Simulation summary

YMn₃(BO₃)₄ (#146) was studied in r²SCAN+U, where its vibrational free energy (50 K) equals 98 meV/atom, its vibrational free energy (100 K) equals 97 meV/atom, its vibrational free energy (200 K) equals 91 meV/atom, its vibrational free energy (298 K) equals 79 meV/atom, its vibrational free energy (600 K) equals 12 meV/atom and its vibrational free energy (1000 K) equals -128 meV/atom.

ordered Cs₀.₅Rb₁.₅Te (#115) was studied in HSE06 hybrid DFT, where its computed least direct gap equals 2.67 eV, its computed band gap with spin-orbit coupling equals 2.43 eV and its computed least direct gap with spin-orbit coupling equals 2.47 eV.

CrXeF₆ (#14) was studied in r²SCAN+U+rVV10, where its elastic constant (C46) equals 0.8 GPa.

Within r2SCAN meta-GGA, Nb₃P₆TeO₂₄ (#146) is found to have a density of 3.29 g/cm³.